DFT results

## Al1 La1 Mg1 Mn2 [F222]
HSE12s results
remark: doubtful
unit cell volume: 493.8 Å³
number of atoms in the cell: 20
volume per atom: 24.69 Å³

## Co1 N1 S1 [Pca2$_{1}$]
r2SCAN results
unit cell volume (Z = 4): 120.2 Å³

## Ga1 Sr1 Te4 Y1 [Pnma]
r2SCAN results
unit cell volume (Z = 4): 1034 Å³

## B4 N3 P1 [P3m1]
PBEsol results
unit cell volume (Z = 1): 57.11 Å³

## Ag1 Al1 Cu2 [Pmmn]
vdW-DF-C09 results
unit cell volume (Z = 2): 108.5 Å³

## Br6 Hf1 Rb2 [I4/m]
r2SCAN results
unit cell volume: 621.9 Å³
number of atoms in the cell: 18

## Ga2 O4 Sr1 [P6$_{3}$22]
r2SCAN+rVV10 results
unit cell volume: 207.3 Å³
number of formula units Z: 2
volume per atom: 14.81 Å³

## AlB4NP4 [R3m]
HISS results
unit cell volume (hexagonal axes): 354.4 Å³
number of atoms in the cell: 30
volume per atom: 11.81 Å³

## Ge1 Ni2 Pt2 Si1 [P4mm]
r2SCAN results
unit cell volume: 78.66 Å³
number of formula units Z: 1
volume per atom: 13.11 Å³

## Mn1 Nb1 Sb1 [P4/nmm]
r2SCAN results
unit cell volume (Z = 2): 119.1 Å³

## Ag3 Cs2 F1 Te2 [C2/m]
r2SCAN+rVV10 results
unit cell volume (Z = 4): 943.7 Å³
volume per atom: 29.49 Å³

## Hf3TaP4 [P3m1]
r2SCAN results
unit cell volume: 139.6 Å³
number of atoms in the cell: 8